Computed values

Q: What does r2SCAN+rVV10 give for Ba5YS6 (C2/m, #12)?
A: The cell volume (Z = 2) is 720.2 Å³.

Q: What does r2SCAN give for Na2Li2SrP2 (R-3m)?
A: The unit cell volume (hexagonal axes, Z = 3) is 436.7 Å³ and the volume per atom is 20.80 Å³.

Task: estimate the r2SCAN result for Mg2MnSc3S8 (C2/m, #12).
Answer: cell volume 591.9 Å³ and number of formula units Z 2

Task: estimate the PBEsol result for Zn3Cd2S3Se2 (Immm).
Answer: cell volume 366.6 Å³, number of formula units Z 2 and volume per atom 18.33 Å³

Q: What does PET-OMat-S (machine-learned potential) give for YInZr2N4 (Cmmm, #65)?
A: The volume of the unit cell (16 atoms) is 206.7 Å³.

Task: estimate the PET-MAD-S 1.6+D3(BJ) (machine-learned potential) result for t-ZrO2.
Answer: unit cell volume 67.14 Å³ and number of formula units Z 2

Q: What does r2SCAN give for Li4NI (Pbcm)?
A: The volume of the conventional unit cell is 433.0 Å³, the number of atoms in the cell is 24 and the volume per atom is 18.04 Å³.

Q: What does PBEsol give for HfNi2B2 (I4/mmm)?
A: The cell volume (Z = 2) is 99.86 Å³.

Q: What does HSE06 give for BaAg2SiS3Se (P1, #1) (remark: doubtful)?
A: The unit cell volume is 192.6 Å³ and the number of formula units Z is 1.

Task: estimate the r2SCAN+rVV10 result for CsLaSn4S10 (P-1, #2).
Answer: unit cell volume (Z = 2) 868.2 Å³ and volume per atom 27.13 Å³

Q: What does r2SCAN+U give for Fe2GaMoO6 (R3, #146)?
A: The unit cell volume (hexagonal axes, 30 atoms) is 315.6 Å³.

Q: What does PBEsol give for Na4Cu2PSb (Amm2, #38)?
A: The cell volume V is 346.5 Å³, the number of formula units Z is 2 and the volume per atom is 21.66 Å³.

Q: What does r2SCAN give for Ba4Mo3Se7 (Fm-3m, #225)?
A: The conventional cell volume is 3310 Å³ and the number of atoms in the cell is 112.

Q: What does r2SCAN+rVV10 give for Cs2U3S8 (C2/m)?
A: The cell volume V (26 atoms) is 881.9 Å³ and the volume per atom is 33.92 Å³.

Task: estimate the PET-OMat-S (machine-learned potential) result for SnSiSe4 (I-4, #82).
Answer: unit cell volume 376.0 Å³ and number of formula units Z 2

Task: estimate the GFN1-xTB (tight binding) result for ordered Al0.75In0.25As (P-43m, #215).
Answer: unit cell volume (8 atoms) 180.8 Å³

Task: estimate the r2SCAN+rVV10 result for SnMo3Se2Te6 (P3m1).
Answer: unit cell volume 310.2 Å³ and number of atoms in the cell 12

Q: What does r2SCAN+rVV10 give for W2Se3Te (P3m1, #156)?
A: The conventional cell volume is 131.5 Å³, the number of formula units Z is 1 and the volume per atom is 21.92 Å³.

Task: estimate the PBEsol result for YZn4Ga2 (Cmmm, #65).
Answer: unit-cell volume (Z = 2) 232.2 Å³

Q: What does PBE give for Li2IrAl (F-43m, #216)?
A: The cell volume is 213.9 Å³, the number of formula units Z is 4 and the volume per atom is 13.37 Å³.

Task: estimate the PBEsol result for MgCNi3 (Pm-3m, #221).
Answer: volume of the conventional unit cell (5 atoms) 53.74 Å³ and volume per atom 10.75 Å³

Task: estimate the PET-OMAD-S (machine-learned potential) result for ZrSiO4 (Cmmm, #65).
Answer: conventional cell volume (12 atoms) 123.2 Å³

Q: What does SevenNet-0 (machine-learned potential) give for AuMnSb (I-4m2, #119) (remark: doubtful)?
A: The volume of the unit cell is 135.1 Å³ and the number of atoms in the cell is 6.

Task: estimate the PBEsol result for YZr5N6 (C2/m, #12).
Answer: unit-cell volume 290.9 Å³ and number of atoms in the cell 24